DFT results

Sr16Al24O48Se3I [F-43m] by r2SCAN meta-GGA → ΔHf -3.22 eV/atom